Simulation summary

* Y₂AgIn₂ (Amm2): r2SCAN meta-GGA n(In 5p) per atom summed over filled states 2.4, barycentre of the filled part of the In 5p band referenced to the Fermi energy -2.21 eV
* PbIrCl6 (P-1): r2SCAN+rVV10 n(Pb 6s) per atom summed over filled states 2.0, occupied Pb 6s band center relative to the valence band maximum -6.68 eV, n(Pb 6p) per atom summed over filled states 1.2, n(Ir 5d) per atom summed over filled states 7.1, occupied Ir 5d band center relative to the valence band maximum -3.19 eV, n(Cl 3p) per atom summed over filled states 5.3
* C₁₄H₁₃N₃O₃ (Cc): r2SCAN+rVV10 n(N 2p) per atom summed over filled states 3.4, occupied N 2p band center relative to the valence band maximum -5.27 eV
* Ba₃ThZr₂O₉ (P3̄m1): r2SCAN meta-GGA n(Zr 4d) per atom summed over filled states 1.8, occupied Zr 4d band center relative to the valence band maximum -2.67 eV, n(O 2p) per atom summed over filled states 5.0, occupied O 2p band center relative to the valence band maximum -1.61 eV
* ScZrCo₁₀ (Pmmm): r2SCAN meta-GGA n(Sc 3d) per atom summed over filled states 1.9, barycentre of the filled part of the Sc 3d band referenced to the Fermi energy -2.39 eV, n(Zr 4d) per atom summed over filled states 3.1, barycentre of the filled part of the Zr 4d band referenced to the Fermi energy -2.76 eV, n(Co 3d) per atom summed over filled states 7.8, barycentre of the filled part of the Co 3d band referenced to the Fermi energy -2.89 eV
* FeAsSe (P2₁/c): r2SCAN meta-GGA n(Fe 3d) per atom summed over filled states 7.0, occupied Fe 3d band center relative to the valence band maximum -1.40 eV, n(As 4s) per atom summed over filled states 1.7, occupied As 4s band center relative to the valence band maximum -10.64 eV, n(As 4p) per atom summed over filled states 3.4, occupied As 4p band center relative to the valence band maximum -3.27 eV
* SrZr(AsO₄)₂ (P3̄m1): r2SCAN meta-GGA n(O 2p) per atom summed over filled states 5.0, occupied O 2p band center relative to the valence band maximum -2.29 eV
* Sr10InRu4O20 (I4/m): r2SCAN meta-GGA n(In 5s) per atom summed over filled states 0.5, barycentre of the filled part of the In 5s band referenced to the Fermi energy -7.23 eV, n(In 5p) per atom summed over filled states 0.7, barycentre of the filled part of the In 5p band referenced to the Fermi energy -5.10 eV, n(Ru 4d) per atom summed over filled states 5.8, barycentre of the filled part of the Ru 4d band referenced to the Fermi energy -4.39 eV
* Mg2Ir4In2B (I4/mmm): r2SCAN meta-GGA n(B 2p) per atom summed over filled states 2.6, barycentre of the filled part of the B 2p band referenced to the Fermi energy -5.21 eV
* Bi₂RuO₆ (C2/m): r2SCAN meta-GGA n(Bi 6s) per atom summed over filled states 1.8, occupied Bi 6s band center relative to the valence band maximum -8.83 eV, n(Bi 6p) per atom summed over filled states 1.3, occupied Bi 6p band center relative to the valence band maximum -4.27 eV, n(Ru 4d) per atom summed over filled states 5.5, occupied Ru 4d band center relative to the valence band maximum -5.17 eV
* C8H8N2Na2O14U (P-1): r2SCAN+U n(U 6d) per atom summed over filled states 1.8, occupied U 6d band center relative to the valence band maximum -3.81 eV, n(U 5f) per atom summed over filled states 2.6, occupied U 5f band center relative to the valence band maximum -2.09 eV, n(C 2p) per atom summed over filled states 2.0, occupied C 2p band center relative to the valence band maximum -5.75 eV
* RbTe₂F₉ (P1̄): r2SCAN+rVV10 n(F 2p) per atom summed over filled states 5.6, occupied F 2p band center relative to the valence band maximum -3.01 eV